Calculated properties

crystal	space group	theory	result
orthorhombic Cs2NaYSb2	Ibam	r2SCAN+rVV10	quadrupole coupling size (Na) 1.66 MHz; highest NQR line (Na) 0.949 MHz; field gradient Vzz (Y) -4.81 ×10²¹ V/m²; field gradient's asymmetry (Y) 0.56; field gradient Vzz (Sb) 9.99 ×10²¹ V/m²; field gradient's asymmetry (Sb) 0.24
tetragonal Ba5Cu2In	I4/mcm	r2SCAN meta-GGA	quadrupole coupling size (In) 33.8 MHz; highest NQR line (In) 5.64 MHz
monoclinic LiHP2O6	C2/c	r2SCAN meta-GGA	quadrupole coupling size (H) 0.042 MHz; highest NQR line (H) 0.034 MHz; field gradient Vzz (P) -7.77 ×10²¹ V/m²; field gradient's asymmetry (P) 0.54
tetragonal ZrMnRu2	P4/mmm	r2SCAN meta-GGA	quadrupole coupling size (Mn) 0.768 MHz; highest NQR line (Mn) 0.230 MHz; field gradient Vzz (Ru) -4.89 ×10²¹ V/m²; field gradient's asymmetry (Ru) 0.28; quadrupole coupling size (Ru) 54.4 MHz; highest NQR line (Ru) 16.1 MHz
orthorhombic HfNiRuZn	Pmmm	r2SCAN meta-GGA	quadrupole coupling size (Ni) 12.8 MHz; highest NQR line (Ni) 7.10 MHz; field gradient Vzz (Ru) -9.47 ×10²¹ V/m²; field gradient's asymmetry (Ru) 0.40; quadrupole coupling size (Ru) 105 MHz; highest NQR line (Ru) 30.7 MHz
Na2CaGeCl6	R3	r2SCAN+rVV10	quadrupole coupling size (Ge) 0.425 MHz; highest NQR line (Ge) 0.071 MHz
tetragonal ZrCoIn5	P4/mmm	r2SCAN meta-GGA	quadrupole coupling size (Co) 10.1 MHz; highest NQR line (Co) 2.16 MHz
C17H17NO2S	P21	r2SCAN+rVV10	quadrupole coupling size (S) 44.7 MHz; highest NQR line (S) 23.7 MHz